Au1 Cd2 Zn3 (R-3m, no. 166), -1% isotropic strain within the (0001) plane by r2SCAN → density of states N(E) averaged over approximately EF ± 0.2 eV 0.247 states/eV per atom, mean in-plane normal stress in the tension-positive convention -1.191 GPa
F6 Lu1 Ti1 (Immm, no. 71) by r2SCAN+U shifted to the HSE06 gap → long-wavelength refractive index 1.43, ε∞ 2.05, index of refraction at 589 nm 1.44, long-wavelength Δn 0.003, refractive-index anisotropy at 589 nm 0.002, Abbe number Vd 59